Calculated properties

crystal, space group, method, wavenumber ν̃ of the most intense IR line [1/cm], intensity of the strongest IR band [km/mol], ΣI_IR [km/mol], highest LO frequency of the IR-active modes [1/cm]
trigonal MgPdTeO6, P-31c, r2SCAN, 533, 3051, 5466, 714
chalcopyrite silver aluminum ditelluride, -, r2SCAN+rVV10 and r2SCAN, 316, 296, 842, 333